First-principles data

crystal & symmetry & case & functional & 50% thermal conductivity accumulation frequency [cm⁻¹] & 90% thermal conductivity accumulation frequency [cm⁻¹] \\
\hline
inverse spinel copper(II) gallate & Imma, #74 & at 600 K & r2SCAN & 72 & 208 \\